First-principles data

compound  space group  functional  result
monoclinic YNbF6  C2/m, no. 12  r²SCAN  unit cell volume 534.7 Å³; number of formula units Z 4
rhombohedral Y2SbTe  R3m, no. 160  mBEEF  unit cell volume (hexagonal axes, Z = 3) 359.1 Å³
tetragonal Ta17Se3S4  P4/nmm, no. 129  r2SCAN+rVV10  cell volume V (48 atoms) 853.0 Å³; volume per atom 17.77 Å³
tetragonal ThCdSbN  P4/nmm, no. 129  HSE  unit-cell volume (8 atoms) 180.4 Å³
1T-NbSe2  P-3m1, no. 164  HSE06+D3(BJ)  volume of the unit cell (Z = 1) 59.68 Å³
rhombohedral RbLuS2  R-3m, no. 166  r2SCAN+rVV10  unit-cell volume (hexagonal axes, Z = 3) 308.3 Å³
RbLiTa2O6  P4/mmm  SevenNet-0 (machine-learned potential)  volume of the conventional unit cell 129.6 Å³; number of atoms in the cell 10
vacancy-ordered double perovskite Rb2PtBr6  -  HSE  unit-cell volume (36 atoms) 1214 Å³
rhombohedral Ag3SCl  R3, no. 146  r²SCAN  volume of the conventional unit cell (hexagonal axes) 323.4 Å³; number of formula units Z 3
cubic Sm3Cu3Sb4  I-43d, no. 220  GGA-PBE  volume of the unit cell 913.2 Å³; number of atoms in the cell 40
Zr3Ga  Pmmn  r²SCAN  conventional cell volume 167.1 Å³; number of formula units Z 2
trigonal AlGeP  P3m1, no. 156  GGA-PBEsol  volume of the unit cell 128.5 Å³; number of atoms in the cell 6
monoclinic Zr3S2Se2Te2  C2/m, no. 12  rVV10  unit cell volume 494.6 Å³; number of formula units Z 2
Cu2MoCl6  R-3  rev-vdW-DF2  unit cell volume (hexagonal axes, Z = 3) 582.8 Å³
monoclinic Sr24WSi7O8  Pm, no. 6  r2SCAN+rVV10  volume of the conventional unit cell 1026 Å³; number of formula units Z 1
Ni3Au2AgPb2  Amm2  r²SCAN  unit-cell volume 294.0 Å³; number of atoms in the cell 16; volume per atom 18.37 Å³
tetragonal SrZrO3  -  r²SCAN  volume of the unit cell 278.4 Å³; number of atoms in the cell 20
tetragonal Mg2HgCdSe4  P-4m2, no. 115  r2SCAN+rVV10  unit-cell volume 437.6 Å³; number of atoms in the cell 16; volume per atom 27.35 Å³
monoclinic Sc3Ni4Ga2  C2/m, no. 12  r²SCAN  unit cell volume (Z = 2) 276.8 Å³
cubic diamond (C)  -  WC  cell volume V (8 atoms) 44.94 Å³
orthorhombic AlNbO4  P21212, no. 18  GGA-PBEsol  unit cell volume (12 atoms) 121.7 Å³; volume per atom 10.14 Å³
orthorhombic Ta4Pt  Fmmm, no. 69  HSE  unit cell volume (Z = 4) 348.6 Å³; volume per atom 17.43 Å³
tetragonal Ba3ZnON2  P4/mmm, no. 123  r2SCAN+rVV10  cell volume (Z = 1) 152.3 Å³; volume per atom 21.76 Å³
wurtzite GaSb  P63mc, no. 186  GGA-PBEsol  cell volume 114.2 Å³; number of atoms in the cell 4
Sn4PbGeTe6  C2/m  PET-OMat-S (machine-learned potential)  conventional cell volume (Z = 2) 776.5 Å³
cubic ScRuGe2  Fm-3m, no. 225  GGA-PBE  unit cell volume (16 atoms) 257.9 Å³
hexagonal Nb6FeAl2  P-62m, no. 189  r2SCAN+rVV10  cell volume V (9 atoms) 150.7 Å³
rhombohedral PdNiCu2  R-3m, no. 166  SevenNet-l3i5 (machine-learned potential)  unit-cell volume (hexagonal axes, 12 atoms) 151.8 Å³
SiC  P-6m2  non-SCC DFTB (tight binding)  cell volume V 23.26 Å³; number of formula units Z 1; volume per atom 11.63 Å³
cubic Zn4Te3Se  P-43m, no. 215  r2SCAN+rVV10  unit cell volume 213.2 Å³; number of atoms in the cell 8; volume per atom 26.65 Å³
pyrochlore Bi2Sn2O7  Fd-3m  GGA-PBEsol  cell volume V (88 atoms) 1198 Å³; volume per atom 13.62 Å³
In6As5N  P31m  PET-OMat-S+D3(BJ) (machine-learned potential)  conventional cell volume 311.0 Å³; number of atoms in the cell 12; volume per atom 25.92 Å³